DFT results

At the MACE-MPA-0 (machine-learned potential) level, Ge3C (No. 115) shows a unit cell volume (8 atoms) of 135.2 Å³.
According to HSE06+D3, WMo2S4Te2 (No. 8) has a cell volume V of 363.2 Å³ and a number of atoms in the cell of 18.
At the r2SCAN+rVV10 level, Li2SiS3 (Cmc21) shows a unit cell volume of 462.7 Å³ and a number of atoms in the cell of 24.
At the PBEsol level, LaRhIn4Si2 (P4/mmm) shows a cell volume (8 atoms) of 173.3 Å³.
At the r2SCAN level, Cu2CdSiSeS3 (No. 8) shows a volume of the unit cell (Z = 2) of 317.1 Å³.
According to PBEsol, cubic perovskite PbSnO3 (Pm-3m) has a cell volume V (5 atoms) of 67.85 Å³.
According to PET-OMAD-S (machine-learned potential), CaNi2P2 (No. 139) has a cell volume of 138.3 Å³ and a number of formula units Z of 2.
According to r2SCAN+rVV10, Pb26SiS27 (No. 160) has a conventional cell volume (hexagonal axes, Z = 3) of 4244 Å³.